First-principles data

Formula  Symmetry  System  Functional  Remark  Result
trigonal Al1 Co2 Ge2  P3m1  -  r2SCAN+rVV10, harmonic  -  ratio of the lowest phonon gap's upper edge to its lower (1 if there is no gap) by r2SCAN 1.15; zero-point energy by r2SCAN 40.7 meV per atom; vibrational entropy at 298 K by r2SCAN 134.0 J/(mol K)
Ba2MgPt2  Ibam  -  r2SCAN meta-GGA  -  energy above hull 79 meV/atom; cohesive energy 4.16 eV/atom; states at Fermi level 0.45 per eV per atom; unenhanced Sommerfeld coefficient 5.30 mJ/(mol K²); density 7.63 g/cm³; formation energy with spin-orbit coupling -0.673 eV/atom
orthorhombic Rh3 V2  Immm  -  PBEsol+DMFT  -  electronic heat capacity coefficient γ 16.140 mJ/(mol K²)
tetragonal Ac1 H1 Os1 Si1  P4/nmm  -  r2SCAN meta-GGA  -  energy above hull 0.0 meV/atom; cohesive energy 5.36 eV/atom; states at Fermi level 0.29 per eV per atom; unenhanced Sommerfeld coefficient 2.68 mJ/(mol K²); density 10 g/cm³; formation energy with spin-orbit coupling -0.688 eV/atom
hexagonal Ba1 Co3 Pb2  P6/mmm  -  PBEsol+DMFT  -  electronic heat capacity coefficient γ 45.582 mJ/(mol K²)
tetragonal Ca1 Ge1 Pt2 Si1  P4/nmm  -  r2SCAN meta-GGA  -  energy above hull 0.0 meV/atom; cohesive energy 5.33 eV/atom; states at Fermi level 0.42 per eV per atom; unenhanced Sommerfeld coefficient 4.95 mJ/(mol K²); density 9.77 g/cm³; formation energy with spin-orbit coupling -0.914 eV/atom
a-Ge39Ga30Se31  -  -  r2SCAN+rVV10  a learned potential made the glass  vibrational entropy at 300 K 4.40 k_B per atom; zero-point energy 29.4 meV/atom
orthorhombic La2 Li1 Mg1 Ru2 Si4  C222  +3% biaxial (001) strain at constant perpendicular cell length  PBEsol+DMFT  -  electronic heat capacity coefficient γ 18.47 mJ/(mol K²)